{"compound": "CaSc2O4", "space_group": "Pnma", "method": "r²SCAN", "lattice thermal conductivity along the a axis at 300 K from the Boltzmann transport equation with r2SCAN [W/mK]": 4.87, "lattice thermal conductivity along the b axis at 300 K (BTE, r2SCAN) [W/mK]": 11.41, "c-axis lattice thermal conductivity at 300 K from the Boltzmann transport equation with r2SCAN [W/mK]": 4.74, "Λ_50 at 300 K (phonon BTE, r2SCAN) [nm]": 19.4, "Tr(κ_L)/3 of the isotopically pure material at 300 K (BTE, r2SCAN functional) [W/mK]": 7.04, "τ_4ph⁻¹/τ_tot⁻¹ for heat-carrying modes (r2SCAN-BTE, T = 300 K) [%]": 9.3}
{"compound": "Mg2ZnO3", "space_group": "P-3m1", "method": "r²SCAN+rVV10", "lattice thermal conductivity along the a axis at 300 K from the Boltzmann transport equation with r2SCAN [W/mK]": 15.66, "lattice thermal conductivity along the b axis at 300 K (BTE, r2SCAN) [W/mK]": 15.66, "c-axis lattice thermal conductivity at 300 K from the Boltzmann transport equation with r2SCAN [W/mK]": 9.98, "Λ_50 at 300 K (phonon BTE, r2SCAN) [nm]": 14.4, "Tr(κ_L)/3 of the isotopically pure material at 300 K (BTE, r2SCAN functional) [W/mK]": 14.33, "τ_4ph⁻¹/τ_tot⁻¹ for heat-carrying modes (r2SCAN-BTE, T = 300 K) [%]": 8.4}
{"compound": "ordered Mg0.5Cd0.25Zn0.25S", "space_group": "I-42m", "method": "r²SCAN", "lattice thermal conductivity along the a axis at 300 K from the Boltzmann transport equation with r2SCAN [W/mK]": 10.92, "lattice thermal conductivity along the b axis at 300 K (BTE, r2SCAN) [W/mK]": 10.92, "c-axis lattice thermal conductivity at 300 K from the Boltzmann transport equation with r2SCAN [W/mK]": 8.12, "Λ_50 at 300 K (phonon BTE, r2SCAN) [nm]": 134.6, "Tr(κ_L)/3 of the isotopically pure material at 300 K (BTE, r2SCAN functional) [W/mK]": 10.27, "τ_4ph⁻¹/τ_tot⁻¹ for heat-carrying modes (r2SCAN-BTE, T = 300 K) [%]": 10.0}